Simulation summary

Compound & Symmetry & Case & Method & Calculated band gap [eV] \\
\hline
Cu1 Hf1 Sc2 & P4/mmm, no. 123 & uniaxial strain ∥ [001]: +0.5% & HSE12s+SOC & 0.00 \\